DFT results

Bi12GeO20 (I23) was studied in DFT (r2SCAN), where its conventional cell volume equals 1059 Å³ and its number of atoms in the cell equals 66. TiSiN2O (Cc) was studied in MACE-MPA-0 (machine-learned potential), where its cell volume equals 287.4 Å³ and its number of formula units Z equals 4. ZrNiP (P63/mmc) was studied in DFT (r2SCAN), where its volume of the conventional unit cell (Z = 2) equals 88.32 Å³ and its volume per atom equals 14.72 Å³. PdCoSi4 (P4/mmm) was studied in PET-OMat-S (machine-learned potential), where its cell volume V (Z = 1) equals 86.07 Å³. Within hybrid DFT (HSE06), HgPbF6 (R-3) (remark: doubtful: it relaxed to a cell whose proportions differ from the given one's by over 8%) is found to have a conventional cell volume (hexagonal axes, Z = 3) of 438.0 Å³ and a volume per atom of 18.25 Å³. cubic Mn3Ga (Fm-3m) was studied in DFT (PBEsol), where its unit cell volume equals 185.5 Å³ and its number of atoms in the cell equals 16. Within DFT (r2SCAN), Fe3Pd (Pm-3n) is found to have a cell volume V (8 atoms) of 104.5 Å³ and a volume per atom of 13.06 Å³. Within DFT (PBEsol), TaRhAl2 (P4/mmm) is found to have a volume of the conventional unit cell of 58.85 Å³ and a number of atoms in the cell of 4. Within DFT (LDA), TaNbW2 (Fm-3m) is found to have a unit cell volume of 257.8 Å³ and a number of formula units Z of 4. HfSiC2 (P63mc) was studied in DFT (PBEsol), where its volume of the conventional unit cell (8 atoms) equals 103.8 Å³ and its volume per atom equals 12.98 Å³. Within r²SCAN+rVV10, CuMgInTe3 (C2221) is found to have a volume of the conventional unit cell of 743.5 Å³ and a number of atoms in the cell of 24. 2H-LiNbS2 was studied in MACE-MPA-0 (machine-learned potential), where its unit cell volume equals 127.7 Å³ and its number of atoms in the cell equals 8. Cs2CdGe3Se8 (P212121) was studied in RPBE (remark: it relaxed far from the starting structure), where its volume of the unit cell equals 2258 Å³, its number of formula units Z equals 4 and its volume per atom equals 40.32 Å³. Within MS0, Mg2Sn2S3Se (R-3m) is found to have a unit cell volume (hexagonal axes) of 520.7 Å³ and a number of atoms in the cell of 24. Within PET-OMat-S (machine-learned potential), Zn4GaAl (Pmmm) is found to have a volume of the unit cell of 96.72 Å³ and a number of formula units Z of 1. Within DFT (r2SCAN), SrMgPdGe2 (I-4m2) is found to have a conventional cell volume of 207.9 Å³, a number of formula units Z of 2 and a volume per atom of 20.79 Å³.